tetragonal BaVO₂S in #123 was studied in CHGNet 0.3.0 (machine-learned potential), where its volume of the unit cell equals 82.11 Å³ and its number of formula units Z equals 1.